Calculated properties

We ran DFT (r2SCAN) on Y3Au4Ga4 (space group Immm) and found that its colour CIELAB (L*) is 76, its colour CIELAB (a*) is 3, its colour CIELAB (b*) is 5 and its colour CIELAB (C*) is 6.
We ran r2SCAN+rVV10 on P-4m2 Si3Ge(112) [diamond structure (110)] on Pa-3 SrN2O6(110), fit 2 and found that its work of separation is 0.916 J/m², its shortest distance across is 1.59 Å and its interface dipole is 0.849 eV.
We ran DFT-PBEsol on KIBr$_{2}$ (space group No. 194) and found that its volume is 48.2 Å³ per atom.
When MgCuSrF$_{6}$ (space group No. 15) is calculated with r2SCAN+U, the magnetisation is 0.094 T.
When the (001) surface of Mg2Cu (space group Fddd) (ending in half a plane of Mg over Mg) is calculated with DFT (r2SCAN), the work function is 3.62 eV.
When FeMgSc$_{2}$C (space group No. 123) is calculated with DFT (r2SCAN), the field gradient Vzz (Sc) is -7.26 ×10²¹ V/m², the field gradient's asymmetry (Sc) is 0.39, the quadrupole coupling size (Sc) is 38.6 MHz, the highest NQR line (Sc) is 8.15 MHz, the field gradient Vzz (Mg) is -0.74 ×10²¹ V/m² and the field gradient's asymmetry (Mg) is 0.00.
When Ni$_{12}$CrHf$_{3}$ (space group No. 123) is calculated with DFT (r2SCAN), the states at the Fermi level per eV per atom of its element (Hf 5d) is 0.13, the states at the Fermi level per eV per atom of its element (Cr 3d) is 2.87 and the states at the Fermi level per eV per atom of its element (Ni 3d) is 0.34.
When the 121Sb Mössbauer spectrum of Mg2Ag7InSb2 (space group Cmmm) is calculated with DFT (r2SCAN), the isomer shift against InSb (Sb) is -0.02 mm/s, the quadrupole coupling (Sb) is -7.88 mm/s, the field gradient Vzz (Sb) is 18.0 ×10²¹ V/m² and the field gradient's asymmetry (Sb) is 0.31.
When a Cd-for-Cu substitution in CuCo$_{2}$MnN (space group No. 10) (1 in 6) is calculated with DFT-PBEsol, the substitution energy is -0.09 eV.
When MgBaO$_{2}$ (space group No. 129) is calculated with DFT (r2SCAN), the energy of formation is -2.89 eV per atom.
When spinel Sc$_{2}$CdSe$_{4}$ is calculated with r2SCAN+rVV10, the nearest neighbours (Cd–Se) is 2.62 Å and the nearest neighbours (Sc–Se) is 2.70 Å.
We ran DFT (r2SCAN) on BeLuKF$_{6}$ (space group No. 11) and found that its volume is 12.7 Å³ per atom.